Computed values

r2SCAN+rVV10 gives orthorhombic Er3 Ni1 Sn2 [Pnma, No. 62] a conventional cell volume (24 atoms) of 581.5 Å³.
r2SCAN+U+rVV10 gives trigonal Ag2 Cl9 K3 Ni1 [P-3m1, No. 164] a conventional cell volume of 364.1 Å³ and a number of formula units Z of 1.
CHGNet 0.3.0+D3(BJ) (machine-learned potential) predicts that W2Mo2S2Te5Se [Cm] has a conventional cell volume of 530.6 Å³ and a number of atoms in the cell of 24.
HISS predicts that orthorhombic Bi1 Cu1 La2 S5 [Ima2, No. 46] has a conventional cell volume of 785.5 Å³ and a number of atoms in the cell of 36.